Calculated properties

According to r2SCAN with HSE06 band edges, Nb substituting for Zr in strontium hexafluorozirconate in Cmme has an emission width at 300 K (hole capture at charge 0) of 0.77 eV. According to r2SCAN+rVV10 with HSE06 band edges, Br on S's site in AsS in Pbcn (site 8d at 0.13 0.12 0.45) has an emission width at 300 K (hole capture at charge 0) of 0.37 eV. At the r2SCAN with HSE06 band edges level, an O self-interstitial in scandium orthovanadate in Cmcm shows an emission width at 300 K (hole capture at charge -2) of 0.63 eV. According to r2SCAN with HSE06 band edges, Cl substituting for O in Ge2O6Zr in C2/c (site 8f at 0.13 0.49 0.95) has an emission width at 300 K (hole capture at charge -1) of 0.72 eV.